SevenNet-0 (machine-learned potential) run on AlCd₄O₇Sc (P6₃/mmc) finished: unit cell volume = 373.8 Å³, number of atoms in the cell = 26, volume per atom = 14.38 Å³
r2SCAN+rVV10 run on AlIn₃P₄ (I-42m) finished: cell volume = 385.1 Å³, number of formula units Z = 2